DFT results

Task: estimate the r2SCAN meta-GGA result for Pd7AuTe2 (I4/mmm, no. 139).
Answer: worst-axis resistivity scaling figure of merit ρ_0 × λ 16.2 ×10⁻¹⁶ Ω m²

Task: estimate the r²SCAN+U result for Ac4Ni3FeO12 (P-1, no. 2).
Answer: worst-axis resistivity scaling figure of merit ρ_0 × λ 55.6 ×10⁻¹⁶ Ω m² and transport spin polarisation 100 %

Task: estimate the r2SCAN meta-GGA result for La2Cu3Al (P6_3/mmc, no. 194).
Answer: worst-axis resistivity scaling figure of merit ρ_0 × λ 21.4 ×10⁻¹⁶ Ω m²

Q: What does r2SCAN meta-GGA give for TmFe4Ge2 (P4_2/mnm, no. 136)?
A: The worst-axis resistivity scaling figure of merit ρ_0 × λ is 20.7 ×10⁻¹⁶ Ω m² and the transport spin polarisation is 44 %.

Q: What does r2SCAN meta-GGA give for Au2GeSb (Pmmn, no. 59)?
A: The worst-axis resistivity scaling figure of merit ρ_0 × λ is 11.4 ×10⁻¹⁶ Ω m².

Task: estimate the r2SCAN meta-GGA result for V2Cr3Ge (P6_3/mmc, no. 194).
Answer: worst-axis resistivity scaling figure of merit ρ_0 × λ 24.7 ×10⁻¹⁶ Ω m²

Task: estimate the r2SCAN meta-GGA result for Sr3In2GeSi (Imm2, no. 44).
Answer: worst-axis resistivity scaling figure of merit ρ_0 × λ 352 ×10⁻¹⁶ Ω m²

Q: What does r2SCAN meta-GGA give for Ho3Rh9Sn3Si2 (P-62m, no. 189)?
A: The worst-axis resistivity scaling figure of merit ρ_0 × λ is 112 ×10⁻¹⁶ Ω m².

Q: What does r2SCAN meta-GGA give for ZrIr2Si2 (P4/nmm, no. 129)?
A: The worst-axis resistivity scaling figure of merit ρ_0 × λ is 22.0 ×10⁻¹⁶ Ω m².

Task: estimate the r2SCAN meta-GGA result for BaRhAl2 (Pnma, no. 62).
Answer: worst-axis resistivity scaling figure of merit ρ_0 × λ 32.8 ×10⁻¹⁶ Ω m²

Task: estimate the r2SCAN meta-GGA result for Ba2CuTaS5 (Cmc2_1, no. 36).
Answer: worst-axis resistivity scaling figure of merit ρ_0 × λ 616 ×10⁻¹⁶ Ω m²

Q: What does r2SCAN meta-GGA give for Sr2Mg3Ga2 (C2/m, no. 12)?
A: The worst-axis resistivity scaling figure of merit ρ_0 × λ is 31.1 ×10⁻¹⁶ Ω m².

Task: estimate the r2SCAN meta-GGA result for HfRhIrGa (I-4m2).
Answer: worst-axis resistivity scaling figure of merit ρ_0 × λ 98.7 ×10⁻¹⁶ Ω m²

Q: What does r2SCAN meta-GGA give for YNi2Si2 (P4/nmm, no. 129)?
A: The worst-axis resistivity scaling figure of merit ρ_0 × λ is 17.0 ×10⁻¹⁶ Ω m².

Q: What does r2SCAN meta-GGA give for Y10NiZn3 (P63/mmc)?
A: The worst-axis resistivity scaling figure of merit ρ_0 × λ is 63.0 ×10⁻¹⁶ Ω m².

Q: What does r2SCAN meta-GGA give for Y3WB7 (Cmcm, no. 63)?
A: The worst-axis resistivity scaling figure of merit ρ_0 × λ is 87.7 ×10⁻¹⁶ Ω m².